[r²SCAN+U] Zn2Fe3VO8 (C2/m): unit cell volume (Z = 2) = 300.2 Å³, volume per atom = 10.72 Å³
[LDA] LiAuGe2 (P-6m2): unit cell volume (Z = 1) = 113.9 Å³
[r²SCAN] FeYBa2O5 (P21/c): unit-cell volume (Z = 4) = 599.0 Å³
[PBEsol] In2AuSb2 (Aea2): conventional cell volume (Z = 4) = 494.3 Å³